Calculated properties

DFT (r2SCAN) run on In5CaO8 (space group F-43m, #216) finished: superconducting gap Δ = 2.2 meV, relative width of the superconducting gap distribution = 23 %, superconducting London penetration depth = 100 nm, coherence length ξ = 31 nm, electronic specific heat coefficient γ including electron-phonon enhancement = 6.2 mJ/(K² mol of formula units), N(EF) for both spins = 0.09 per eV per atom
PBEsol + SOC run on YIrSi3 (space group I4mm) finished: superconducting gap Δ = 0.032 meV, superconducting London penetration depth = 60 nm, coherence length ξ = 2900 nm, electronic specific heat coefficient γ including electron-phonon enhancement = 4.1 mJ/(K² mol of formula units), N(EF) for both spins = 0.26 per eV per atom, plasma energy ħω_p = 3.9 eV
DFT (r2SCAN) run on Ga3PtBa4 (space group Pmm2, #25) finished: superconducting gap Δ = 0.86 meV, relative width of the superconducting gap distribution = 27 %, superconducting London penetration depth = 120 nm, coherence length ξ = 32 nm, electronic specific heat coefficient γ including electron-phonon enhancement = 38 mJ/(K² mol of formula units), N(EF) for both spins = 0.97 per eV per atom
DFT (r2SCAN) run on Pd5Si2 (space group C2/c, #15) finished: superconducting gap Δ = 0.018 meV, superconducting London penetration depth = 60 nm, coherence length ξ = 4300 nm, electronic specific heat coefficient γ including electron-phonon enhancement = 7.1 mJ/(K² mol of formula units), N(EF) for both spins = 0.31 per eV per atom, plasma energy ħω_p = 3.9 eV
PBEsol + SOC run on NaCl-type CdTe finished: superconducting gap Δ = 0.73 meV, relative width of the superconducting gap distribution = 81 %, superconducting London penetration depth = 67 nm, coherence length ξ = 77 nm, electronic specific heat coefficient γ including electron-phonon enhancement = 5.8 mJ/(K² mol of formula units), N(EF) for both spins = 0.61 per eV per atom
PBEsol + SOC run on InPt4La (space group F-43m, #216) finished: superconducting gap Δ = 0.29 meV, relative width of the superconducting gap distribution = 33 %, superconducting London penetration depth = 89 nm, coherence length ξ = 150 nm, electronic specific heat coefficient γ including electron-phonon enhancement = 11 mJ/(K² mol of formula units), N(EF) for both spins = 0.46 per eV per atom
PBEsol + SOC run on InIrRuY2 (space group Imm2, #44) finished: superconducting gap Δ = 0.074 meV, superconducting London penetration depth = 81 nm, coherence length ξ = 690 nm, electronic specific heat coefficient γ including electron-phonon enhancement = 9.5 mJ/(K² mol of formula units), N(EF) for both spins = 0.56 per eV per atom, plasma energy ħω_p = 2.9 eV
DFT (r2SCAN) run on In5Y3 (space group Cmcm, #63) finished: superconducting gap Δ = 0.017 meV, superconducting London penetration depth = 72 nm, coherence length ξ = 4300 nm, electronic specific heat coefficient γ including electron-phonon enhancement = 12 mJ/(K² mol of formula units), N(EF) for both spins = 0.45 per eV per atom, plasma energy ħω_p = 3.2 eV
DFT (r2SCAN) run on GaNi2Sc3 (space group P4/mmm, #123) finished: superconducting gap Δ = 0.050 meV, superconducting London penetration depth = 48 nm, coherence length ξ = 1500 nm, electronic specific heat coefficient γ including electron-phonon enhancement = 12 mJ/(K² mol of formula units), N(EF) for both spins = 0.60 per eV per atom, plasma energy ħω_p = 5.0 eV
DFT (r2SCAN) run on Ti3Se (space group Cmcm) finished: superconducting gap Δ = 0.14 meV, relative width of the superconducting gap distribution = 69 %, superconducting London penetration depth = 100 nm, coherence length ξ = 220 nm, electronic specific heat coefficient γ including electron-phonon enhancement = 9.4 mJ/(K² mol of formula units), N(EF) for both spins = 0.69 per eV per atom
DFT (r2SCAN) run on InRhLa (space group P-62m, #189) finished: superconducting gap Δ = 0.52 meV, relative width of the superconducting gap distribution = 24 %, superconducting London penetration depth = 81 nm, coherence length ξ = 80 nm, electronic specific heat coefficient γ including electron-phonon enhancement = 9.8 mJ/(K² mol of formula units), N(EF) for both spins = 0.78 per eV per atom
DFT (r2SCAN) run on Ti4CN (space group P21/c, #14) finished: superconducting gap Δ = 0.026 meV, superconducting London penetration depth = 65 nm, coherence length ξ = 2000 nm, electronic specific heat coefficient γ including electron-phonon enhancement = 10 mJ/(K² mol of formula units), N(EF) for both spins = 0.53 per eV per atom, plasma energy ħω_p = 3.5 eV